Compound & Space group & System & Method & Remark & Result \\
\hline
cubic ruthenium silicide Ru$_{11}$Si$_{5}$ & Pm$\bar{3}$m & fixed Fe$_{11}$Si$_{5}$ cell & GGA-PBEsol & - & density of states within about 0.4 eV of the Fermi energy 0.712 states/eV per atom \\
a-SiO$_{2}$/largely crystalline HfO$_{2}$ with an oxide layer holding 3.6×10¹⁴ Ga cations per cm² & - & - & r²SCAN & a learned potential made the glass; this method failed its lab check & ΔV$_{T}$ 0.100 V; thickness increment Δt 1.097 Å; excess energy per cation over the crystalline oxide 0.367 eV \\
cubic potassium magnesium chloride K$_{4}$MgCl$_{6}$ & Im$\bar{3}$m & - & the Bethe-Salpeter equation (on r²SCAN's bands) & - & Bethe-Salpeter binding energy E$_{b}$ of the first singlet exciton 1.159 eV; energy of the lowest singlet exciton relative to the lowest triplet 112.2 meV; oscillator strength of the first bright exciton along its strongest polarization direction 6.1 per nm³; total oscillator strength of the first bright excitonic transition 6.11 per nm³; energy spacing from the lowest singlet exciton (S$_{1}$) to the first nondark one 0.000 meV; energy of the first bright exciton relative to the lowest singlet exciton 0.000 meV \\
C12H11Cl3CoN6 & P-1 & at 1 GPa & PBEsol+SOC & - & maximum spin magnetic moment on a single atom 2.396 μB; largest absolute orbital contribution to an atom's magnetic moment 0.164 μB \\
CuRhS2 & R-3m & - & r²SCAN with spin–orbit coupling & The undoped crystal's own electrons and holes change the coefficient by 10 μV/K or more up to 10¹⁸ per cm³ at 600 K and up to 10¹⁹ at 900 K, and the second set's often at heavier doping and lower temperature too. Those values, of which some even have their sign reversed, hang on the gap, and on giving electrons and holes the same relaxation time. r2SCAN usually makes a gap too narrow. HSE06 gives these bands a gap of 1.65 eV & ratio of electrical conductivity to relaxation time at 600 K without doping 0.0055 ×10¹⁸ per Ω m s; ratio of electrical conductivity to relaxation time at 900 K without doping 0.16 ×10¹⁸ per Ω m s \\
K2BaZn2Se4 & C2/m & - & r²SCAN+rVV10 & - & calculated minimum direct energy gap 2.06 eV \\
monoclinic GaTe & - & - & HSE06 with spin–orbit coupling & - & undoped Seebeck coefficient at 900 K in the density-of-states scattering model -42 μV/K \\
MgTa2B6 & P6/mmm & - & r²SCAN & - & principal EFG component V$_{zz}$ at the Mg site 0.28 ×10²¹ V/m²; EFG asymmetry parameter η at the Mg site 0.00; magnitude of C$_{Q}$(Mg) 1.34 MHz; position of the highest-frequency peak in the magnesium NQR spectrum 0.401 MHz; principal EFG component V$_{zz}$ at the Ta site 11.4 ×10²¹ V/m²; EFG asymmetry parameter η at the Ta site 0.00 \\
Mn2ReAl5 & Amm2 & - & SevenNet-l3i5 (machine-learned potential) & - & G$_{VRH}$ 43.43 GPa; Young's modulus (Voigt–Reuss–Hill average) 117.7 GPa; Poisson's ratio (Voigt–Reuss–Hill average) 0.355; longitudinal wave velocity of the polycrystalline aggregate 5.535 km s⁻¹; isotropic aggregate V$_{S}$ 2.625 km s⁻¹; Debye temperature from elastic constants 363.1 K \\
YPt3Al5 & Pnma & - & r²SCAN & - & DOS at E$_{F}$ with SOC 0.32 per eV per atom; cohesive energy including spin-orbit coupling 5.26 eV atom⁻¹ \\
hexagonal hafnium cobalt silicide HfCo$_{6}$Si$_{4}$ & P$\bar{6}$m2 & - & r²SCAN & - & magnetization M 0.00 Bohr magnetons per atom \\
orthorhombic CaLa$_{3}$Ga$_{2}$ intermetallic & Pmc2$_{1}$ & - & r²SCAN & - & occupation n_4p per Ga atom 2.4; centroid of the occupied Ga 4p PDOS (E$_{F}$ = 0) -1.34 eV \\